Simulation summary

hexagonal Ag6CaY2 (P6/mmm) by r2SCAN meta-GGA → real dielectric function ε_1(633 nm) -12, optical dielectric constant (imaginary part, 633 nm) 10
monoclinic CoNbNi6 (C2/m) by r2SCAN meta-GGA → DOS(E_F) 0.80 per eV per atom
orthorhombic BaIrLa2PdPt (010) surface (Cmcm) by r2SCAN+rVV10 → workfunction 1.9 eV
epsilon-NNb (P63/mmc) by r2SCAN meta-GGA (remark: has imaginary modes; without LO-TO splitting) → highest phonon wavenumber at q = 0 (without LO–TO splitting) 533 1/cm
indium(101) (I4/mmm) deposited on tin disulfide (0001) (P-3m1) by r2SCAN+rVV10 → minimum atom–atom distance between film and substrate 2.93 Å, interface dipole -1.34 eV
monoclinic GeNb2Si3W2 (Pm) by PET-OMAD-S (machine-learned potential) → lowest zone-centre optic mode frequency (negative when imaginary) 81.12 1/cm
tetragonal Co3Fe5Pt2 (P4/mmm) by r2SCAN meta-GGA → bulk modulus B_0 207 GPa
orthorhombic O16Sn7Ti (Immm), electron carriers by HSE06 with spin–orbit coupling → Seebeck coefficient at 600 K and a carrier concentration of 1e+18 cm⁻³ -421 uV/K, Seebeck coefficient at 600 K and a carrier concentration of 1e+19 cm⁻³ -230 uV/K, Seebeck coefficient at 600 K and a carrier concentration of 1e+20 cm⁻³ -88 uV/K
rhombohedral AuCoO2 (R-3m) by HSE06 hybrid DFT → high-frequency dielectric constant 10.1, refractive index (RI) 3.17, refractive index anisotropy (Δn) 0.594, sub-bandgap reflectance 0.271, electronic contribution to the polarizability 7.88 Å³ per formula unit
triclinic Hf3N8Zr5 (P-1), O-for-N substitution (site 2 of 4), substituted fraction x = 1/16 by SevenNet-0 (machine-learned potential) → substitution energy E_sub -1.2 eV
MgRhSn2 (P42/mnm) by r2SCAN meta-GGA → total magnetic moment per atom 0.0 μ_B/atom
triclinic Ca4N4Ti (P-1), vacant Ti site, in the growth limit that most favours this defect by r2SCAN with HSE06 band edges → defect formation energy at the valence band maximum (q = -3) 10.84 eV, defect formation energy at the valence band maximum (q = -4) 13.01 eV
lanthanum oxybromide/palladium disulfide heterobilayer by r2SCAN+rVV10 → binding energy E_b 11.6 meV Å⁻², van der Waals gap 3.36 Å, interface dipole -0.0739 eV
cubic Fe4MnZr (F-43m) by r2SCAN meta-GGA → calculated energy band gap 0.0 eV
orthorhombic O15Pb5Ti3Zr2 (Cmm2) by r2SCAN meta-GGA → shear elastic modulus 49 GPa, modulus of elasticity 127 GPa
orthorhombic Ga4NiSc (Cmcm) by r2SCAN meta-GGA (remark: metallic, and in good metals electrons carry most of the heat) → B/G 2.06, longitudinal wave speed c_L 5.07 km/s, shear wave velocity 2.75 km/s, average acoustic velocity 3.07 km/s, θ_D 365 K, minimum lattice thermal conductivity 0.94 W m-1 K-1